We ran r2SCAN on AgZn4Ga2 in P1 and found that its energy above hull is 102 meV/atom, its cohesive energy is 1.98 eV/atom, its states at Fermi level is 0.26 per eV per atom, its unenhanced Sommerfeld coefficient is 4.27 mJ/(mol K²) and its density is 7.19 g/cm³.
We ran PET-MAD, harmonic, on a structure that the potential relaxed and DFT didn't on NbCu4 in Pmma and found that its ratio of the lowest phonon gap's upper edge to its lower (1 if there is no gap) by a learned potential is 1, its zero-point energy by a learned potential is 31.9 meV per atom and its vibrational entropy at 298 K by a learned potential is 159.0 J/(mol K).